First-principles data

Task: estimate the PBE result for TiHfCN in P4/mmm.
Answer: volume of the conventional unit cell (4 atoms) 44.74 Å³

Task: estimate the PBEsol result for Ir2Ag3Ti3 in R-3m.
Answer: volume of the conventional unit cell (hexagonal axes) 370.3 Å³, number of atoms in the cell 24 and volume per atom 15.43 Å³